Crystal; Symmetry; Case; Theory; Remark; Result
LiTlHfF₆; P312; -; r²SCAN+rVV10; -; electron effective mass m* 0.93 m0
Mo₃S₃SeTe₂; Cm; -; rev-vdW-DF2; -; formation energy from the elements -0.70 eV per atom
In2BiSbS4; P2/m; -; PET-OMAD-S (machine-learned potential); -; "Hill-averaged shear modulus GH 18.02 GPa; polycrystalline Young's modulus (Hill) 48.27 GPa; νH 0.339; polycrystalline longitudinal sound velocity 3.546 km s⁻¹; isotropic aggregate VS 1.750 km s⁻¹; Debye temperature from elastic wave velocities 201.9 K"
YMgNi4Sn2; R-3m; -; DFT-r2SCAN; -; "mean atoms-in-molecules (AIM) charge on Y 1.66 e; mean atoms-in-molecules (AIM) charge on Mg 1.59 e; mean atoms-in-molecules (AIM) charge on Ni -0.74 e; mean atoms-in-molecules (AIM) charge on Sn -0.14 e"
Pa-3 SrN2O6(110) on I-42d CuAlTe2(110); -; -; r²SCAN+rVV10 with HSE06 band edges; -; "Ev(SrN₂O₆) - Ev(CuAlTe₂) -4.80 eV; Ec(SrN₂O₆) - Ec(CuAlTe₂) -1.13 eV"
tetragonal CuGaSe₂(110) with a cubic SrTe(100) overlayer; -; -; r²SCAN+rVV10 with HSE06 band edges; -; "Ev(SrTe) - Ev(CuGaSe₂) -0.202 eV; Ec(SrTe) - Ec(CuGaSe₂) 0.632 eV"
Ge4Te3S; P2/c; -; the study of doping limits (r²SCAN+rVV10, against HSE06's band edges); -; "n-type Fermi-level limit below EC 0.72 eV; p-type doping limit above the VBM -0.62 eV"
BaGeSi; Pnma; temperature: 300; DFT-r2SCAN; -; lattice thermal conductivity κL in the c direction at room temperature from the phonon BTE with the r2SCAN functional 1.12 W/m·K
Co₂Ni₂Pt; C2/m; -; DFT-r2SCAN; -; "cobalt electric field gradient (Vzz) 3.66 ×10²¹ V/m²; Co quadrupolar asymmetry parameter ηQ 0.15; unsigned quadrupole coupling constant (QCC) of Co 37.1 MHz; highest NQR transition frequency for Co 7.94 MHz; nickel electric field gradient (Vzz) -0.52 ×10²¹ V/m²"
Co₂AgCu; R3̄m; spin spiral, turn angle 90°; WC; -; "near-Fermi-level density of states (DOS, window half-width ≈ 0.4 eV) 1.458 states/eV per atom; maximum atom-resolved spin moment 1.459 μ_B"
MnHf₄S₈; R3̄m; -; DFT-r2SCAN; -; "electronic density of states N(EF) with SO coupling 0.28 per eV per atom; cohesive energy Ec including the spin-orbit interaction 5.57 eV per atom"
Ni₂RuIr; I4̄m2; -; DFT-r2SCAN; -; "interband part of Im ε(ω) at a photon energy of 0.5 eV 85; interband part of Im ε(ω) at a photon energy of 0.75 eV 70; interband part of Im ε(ω) at a photon energy of 1 eV 69; interband part of Im ε(ω) at a photon energy of 1.25 eV 61; interband part of Im ε(ω) at a photon energy of 1.5 eV 67; interband part of Im ε(ω) at a photon energy of 2 eV 50"
Sr₃CaSb₂S; Immm; -; r²SCAN+rVV10; -; "calcium electric field gradient (Vzz) -5.67 ×10²¹ V/m²; Ca quadrupolar asymmetry parameter ηQ 0.14; unsigned quadrupole coupling constant (QCC) of Ca 5.59 MHz; highest NQR transition frequency for Ca 1.20 MHz; antimony electric field gradient (Vzz) -10.1 ×10²¹ V/m²; Sb quadrupolar asymmetry parameter ηQ 0.90"
AuGaS₂; Cc; Cl(S) center, 4a site at (0.26, 0.17, 0.77); r²SCAN with HSE06 band edges; further charges may be stable; "(-1/+1) CTL above the VBM 1.30 eV; (-1/+1) CTL below the CBM 0.85 eV"
Zr4CrZn3; P4/mmm; -; DFT-r2SCAN; -; "dNN(Zr–Cr) 2.87 angstrom; dNN(Zr–Zn) 2.87 angstrom"
MnScInF₆; P312; -; r²SCAN+U; -; "E_hull 69 meV/atom; crystallographic density Dx 3.48 g/cc"
EuGe2-type BaSi₂; -; uniaxial [11̄00] strain of -1%; DFT-r2SCAN; -; "near-Fermi-level density of states (DOS, window half-width ≈ 0.2 eV) 0.282 states/eV per atom; mean Fermi speed 5.760 10⁵ m/s; strain energy per atom 0.712 meV/atom; axial stress under uniaxial loading (tensile positive) -0.928 GPa"
Li2AcPuO6; R-3; -; DFT-r2SCAN; -; "E_hull 11 meV/atom; crystal binding energy relative to isolated atoms 5.42 eV per atom; crystallographic density Dx 6.92 g/cc; ΔHf (incl. SOC) -2.793 eV per atom"
K3Sm2ErSe6; C2/m; -; r²SCAN+rVV10; -; "me* along a 0.46 m0; electron effective mass along b 0.46 m0; effective mass of electrons along the ab-plane normal 0.72 m0"
SmRh4B4; P42/nmc; -; DFT-r2SCAN; -; "pressure coefficient of the highest-frequency mode 6.1 cm-1/GPa; −∂ln ν/∂ln V for the topmost phonon mode 1.99; minimum mode Grüneisen parameter for frequencies at or above 50 cm-1 0.5; volumetric elastic modulus 240 GPa"
YIn₂AlS₆; C2/c; -; r²SCAN+rVV10; -; "average Bader volume of Y 15.1 Å^3; average Bader volume of In 17.3 Å^3; average Bader volume of Al 5.6 Å^3; average Bader volume of S 31.4 Å^3"
BiCuTe₂; P3m1; (011̄3) facet; r²SCAN+rVV10; -; surface formation energy 0.36 J m⁻²
PdIn₂SnBi; P3m1; lattice parameters set to CuIn₂SnBi values; PET-OMat-S (machine-learned potential); -; lowest ω_opt(Γ) (< 0 if imaginary) 62.58 1/cm
VPd₁₂Te₃; P4/mmm; -; DFT-r2SCAN; -; magnetization M 0.00 μB/atom